First-principles data

| compound | space group | case | method | remark | result |
|---|---|---|---|---|---|
| Mg2Se3O | P21 | on the lattice of Mg2S3O | r2SCAN meta-GGA | - | lowest optical phonon at the zone centre (negative if imaginary) 58.99 cm⁻¹; mean electronic relative permittivity 7.753; long-wavelength refractive index (mean over directions) 2.784 |
| Bi2Cu2O2SeS | P4mm | holes | r2SCAN + spin-orbit coupling | The undoped crystal's own electrons and holes change the coefficient by 10 μV/K or more up to 10¹⁸ per cm³ at 300 K, up to 10¹⁹ at 600 K and up to 10²⁰ at 900 K, and the second set's often at heavier doping and lower temperature too. Those values, of which some even have their sign reversed, hang on the gap, and on giving electrons and holes the same relaxation time. r2SCAN usually makes a gap too narrow. HSE06 gives these bands a gap of 0.82 eV | highest power factor over relaxation time (300 K) 26 ×10¹⁰ W/(m K² s); highest power factor over relaxation time (600 K) 44 ×10¹⁰ W/(m K² s); highest power factor over relaxation time (900 K) 56 ×10¹⁰ W/(m K² s) |